DFT results

Formula, Space group, Functional, Result
La2Rh3Zn, R-3m, r²SCAN, unit cell volume (hexagonal axes) 340.4 Å³; number of atoms in the cell 18
HfNbN2, P-6m2, PBEsol, unit cell volume 43.55 Å³; number of formula units Z 1
Ti3C2As, P6_3/mmc, r2SCAN+D3(BJ), unit-cell volume 144.0 Å³; number of formula units Z 2
In6PAs5, Cm, GFN1-xTB (tight binding), unit cell volume (Z = 2) 667.7 Å³